Simulation summary

Compound  Symmetry  Functional  Colour CIELAB (L*)  Colour CIELAB (a*)  Colour CIELAB (b*)  Colour CIELAB (C*)
intermetallic Rh2PtZn  Cm  r2SCAN meta-GGA  86  0.00  3  3
MgCu3Au4  Pmma  r2SCAN meta-GGA  87  1  12  12
intermetallic Ba8IrPdPt2  Cmmm  r2SCAN meta-GGA  68  6  10  12
LiTl3Sb2Se6  C2/m  r2SCAN+rVV10  75  -3  -1  3
La4C5 (lanthanum carbide)  Pbam  r2SCAN meta-GGA  64  -1  7  8
intermetallic LaAuSn  P63mc  r2SCAN meta-GGA  79  8  4  9
Nb3SiB  Cmcm  r2SCAN meta-GGA  76  1  2  2
Sr2Ag3Au  Fmmm  r2SCAN meta-GGA  81  -2  0.00  2